Computed values

With r2SCAN, we obtain for Y8Si5As [I-4] a zz component of the As electric-field-gradient tensor in its principal axis system of 7.96 ×10²¹ V/m², a η_Q(As) of 0.00, an As quadrupolar coupling magnitude of 59.8 MHz and a highest ν_NQR(As) of 29.9 MHz.
With r2SCAN, we obtain for the Mössbauer hyperfine parameters of 119Sn in tetragonal Ni2Pd2SnSi [P4mm] an isomer shift at Sn nuclei (CaSnO3 or SnO2 standard) of 1.60 mm/s, a ΔE_Q(Sn) of 0.64 mm/s, a zz component of the Sn electric-field-gradient tensor in its principal axis system of -7.66 ×10²¹ V/m² and a η_Q(Sn) of 0.00.
Calculations on tetragonal Cd4TeSe2S [I-42m] with r²SCAN+rVV10 and r²SCAN (remark: signs depend on the cell's orientation) yield a piezoelectric matrix element d14 (strain-charge form) of 9.7 pC/N and a piezoelectric matrix element d36 (strain-charge form) of 8.9 pC/N.
Calculations on C14 Laves phase BaMg2 with r2SCAN yield an interband ε_2 at 3 eV of 6.3 and an interband ε_2 at 5 eV of 1.8.